Simulation summary

## SmTiO3Cl in C2/m, (001) surface, ending in Cl over Sm, from the bulk band edges
HSE06 results
remark: 4f levels left out
surface electron affinity: 3.3 eV

## Zr2TiNi3PdAs4 in #6
HSE06+SOC results
undoped Seebeck coefficient with scattering by density of states (300 K): 15 μV/K
undoped Seebeck coefficient with scattering by density of states (600 K): 12 μV/K
undoped Seebeck coefficient with scattering by density of states (900 K): 14 μV/K

## stannite-type Cu2FeSnSe4, (101) surface, top layer Se, then Cu, from the bulk band edges
r2SCAN results
surface ionization energy: 6.1 eV

## Ba2LaAsO6 in #225, for T = 300 K
r2SCAN results
median free path (heat carriers): 7.3 nm
median speed (heat carriers): 2.6 km/s
median lifetime (heat carriers): 4.0 ps

## Mn-Fe-Sn compound Mn2FeSn in #216
r2SCAN results
lowest optical phonon at the zone centre (negative if imaginary): -97.18 cm⁻¹

## ordered GaSe0.5S0.5 in #186
HSEsol results
calculated band gap: 2.3 eV

## Zr-Ni-Zn-In compound ZrNiZnIn in #216
r2SCAN results
volume: 16 Å³ per atom

## Zn0.0625Cd0.9375Te/Cd0.8125Mg0.1875Te on Cd0.8125Mg0.1875Te(001)
HSE06+SOC results
electron barrier from the first layer into the second: 0.150 eV
hole barrier from the first layer into the second: 0.137 eV
calculated first layer's gap: 1.278 eV
calculated second layer's gap: 1.565 eV

## Pb4H6Cl10Si4 in #2, -3.6% [100] uniaxial strain
GLLB-SC results
calculated band gap: 3.3 eV

## Mn-Ni-Pd compound Mn5NiPd6 in #71
r2SCAN results
mean Bader charge (Mn): 0.81 e
mean Bader charge (Ni): 0.06 e
mean Bader charge (Pd): -0.68 e

## Ti2Fe3Al in P63/mmc
r2SCAN results
reflectance (450 nm): 54 %
reflectance (550 nm): 56 %
reflectance (633 nm): 58 %
reflectance (650 nm): 59 %

## CeNdGeCl2 in #156
r2SCAN+rVV10 results
nearest neighbours (Ce–Cl): 2.91 Å
nearest neighbours (Nd–Cl): 2.91 Å
nearest neighbours (Nd–Ge): 2.99 Å

## scandium selenide Sc2Se3 in #12, (010) surface, top layer ScSe2, then Sc2Se2
r2SCAN results
outer atoms move out from slab middle (Se): 0.07 Å
outer atoms move out from slab middle (Sc): -0.33 Å

## AgCuCdSiSe4 in #82, Ag-on-Cd antisite defect (Ag_Cd)
r2SCAN with HSE06 band edges results
transition level above valence band (0/-1): 0.10 eV
transition level below conduction band (0/-1): 1.27 eV

## cesium thallium cerium sulfide Cs3TlCe2S6 in #12
r2SCAN+rVV10 results
energy above hull: 34 meV/atom
cohesive energy: 4.32 eV/atom
density: 4.75 g/cm³
formation energy with spin-orbit coupling: -1.657 eV/atom

## amorphous Hf68Zr17Al10Si5 oxynitride with 50% N
r2SCAN+rVV10 results
remark: a learned potential made the glass; this method failed its lab check; its conductivities tend to be low
Allen-Feldman thermal conductivity (600 K): 0.949 W/(m K)

## yttrium tin telluride Y3SnTe2 in #15
HSE06 results
calculated band gap with spin-orbit coupling: 0.00 eV

## KInP in C2/m, neutral Li interstitial, 36-atom cell, from the pure elements
r2SCAN+D4 results
remark: doubtful: it includes the strain energy of another functional's geometry
formation energy: 0.8 eV

## cesium thulium zinc selenide CsTmZnSe3 in #63, Mg atom occupying a Tm lattice site (Mg_Tm)
r2SCAN+rVV10 with HSE06 band edges results
remark: further charges may be stable; 4f levels left out
transition level above valence band (0/-1): 0.64 eV
transition level below conduction band (0/-1): 2.43 eV

## strontium silver selenide SrAg2Se2 in #164
r2SCAN+rVV10 results
field gradient Vzz (Ag): -0.39 ×10²¹ V/m²
field gradient's asymmetry (Ag): 0.00
field gradient Vzz (Sr): 0.50 ×10²¹ V/m²
field gradient's asymmetry (Sr): 0.00
quadrupole coupling size (Sr): 3.72 MHz
highest NQR line (Sr): 0.620 MHz

## strontium palladium neptunium oxide SrPdNpO6 in #163
r2SCAN results
electron mass (in the ab plane): 4.7 m_e
electron mass (along c): 20 m_e

## MnCo2Sn in Fm-3m, +0.5% biaxial strain in the (111) plane
PBEsol results
magnetic moment: 1.3 μB per atom
experimental value: unstrained MnCo2Sn (Fm-3m): saturation moment per atom = 1.24 μB (low temperature compared to Tc, SQUID magnetometry)

## La-Rh-Bi compound LaRhBi2 in #15
r2SCAN+rVV10 results
colour CIELAB (L*): 76
colour CIELAB (a*): 1
colour CIELAB (b*): 2
colour CIELAB (C*): 2

## NdSmCl3 in C2/m
r2SCAN+rVV10 results
remark: 4f levels left out
calculated least direct gap: 0.76 eV

## Y2(CO3)3 in #199, Ca atom occupying an Y lattice site (Ca_Y)
r2SCAN with HSE06 band edges results
remark: further charges may be stable
zero phonon line (electron capture at charge 0): 5.55 eV
relaxation energy (electron capture at charge 0): 1.92 eV
mean phonon energy (electron capture at charge 0): 72 meV
classical barrier to nonradiative capture (electron capture at charge 0): 1.71 eV
emission peak if radiative (electron capture at charge 0): 3.63 eV
emission width at 300 K (electron capture at charge 0): 0.93 eV

## ordered AuIn0.5Al0.5 in #11
r2SCAN results
elastic constant (C44): 43.1 GPa
elastic constant (C55): 14.6 GPa
elastic constant (C66): 47.8 GPa
elastic constant (C15): 19.1 GPa
elastic constant (C25): 5.0 GPa
elastic constant (C35): -11.4 GPa

## C13H13BrO3S in #2
r2SCAN+rVV10 results
field gradient Vzz (S): -26.6 ×10²¹ V/m²
field gradient's asymmetry (S): 0.66
quadrupole coupling size (S): 44.6 MHz
highest NQR line (S): 23.9 MHz
field gradient Vzz (Br): 73.6 ×10²¹ V/m²
field gradient's asymmetry (Br): 0.09

## Fe8Rh3Pt2Ni3 in Amm2
PBEsol results
formation energy: 0.0 eV per atom

## Ir2CrGe in I4/mmm
r2SCAN+SOC results
magnetic anisotropy constant: -15.3 MJ/m³
magnetic anisotropy energy: -5.3 meV per magnetic atom

## rock-salt CaTe
HSE06+D3 results
isotropic shear modulus: 29.4 GPa
isotropic Young's modulus: 72.4 GPa
isotropic Poisson's ratio: 0.231
elastic constant C11: 110 GPa
elastic constant C12: 12.1 GPa
elastic constant C13: 12.1 GPa

## cesium telluride Cs2Te2 in #55, N atom occupying a Te lattice site (N_Te)
HSE06 results
transition level above valence band (+1/0): 0.28 eV
transition level below conduction band (+1/0): 1.55 eV
transition level above valence band (0/-1): 1.25 eV
transition level below conduction band (0/-1): 0.58 eV

## strontium calcium oxide Sr2CaO3 in #164, Fe atom occupying a Ca lattice site (Fe_Ca)
r2SCAN with HSE06 band edges results
transition level below conduction band (+3/+2): 4.60 eV
transition level below conduction band (+2/+1): 3.98 eV
transition level above valence band (+1/0): 2.61 eV
transition level below conduction band (+1/0): 2.26 eV